DFT results

ferroelectric lithium tantalate (R3c) by DFT (PBE) => cell volume V (hexagonal axes, 30 atoms) 321.2 Å³
rhombohedral Pb8S3SeTe4 (R-3m) by PET-OMat-S (machine-learned potential) => cell volume V (hexagonal axes) 1510 Å³, number of formula units Z 3